Computed values

compound & space group & method & cell volume [Å³] & number of formula units Z \\
\hline
La2Ni3Ga5 & Ibam & r²SCAN & 712.4 & 4 \\